Compound  Space group  Theory  Result
K<sub>2</sub>MnSe<sub>2</sub>O<sub>6</sub>  R-3m, #166  r2SCAN+U  ΔH<sub>f</sub> -1.61 eV/atom
Pt<sub>3</sub>YB<sub>2</sub>  P6/mmm, #191  PET-OMat-S (machine-learned potential)  minimum optical phonon frequency ω<sub>min</sub> at the Γ point (imaginary modes negative) -72.67 cm-1